We ran LDA on Nb7Pt (space group R-3m) and found that its DOS within ~0.4 eV of E_F is 0.854 states/eV per atom.